Within r²SCAN, Cu_i in hexagonal neodymium orthophosphate (remark: in a cell of 18 atoms) is found to have a binding energy of one added Cu atom of -3.19 eV and a volume that one added Cu atom takes up of -7.6 Å³.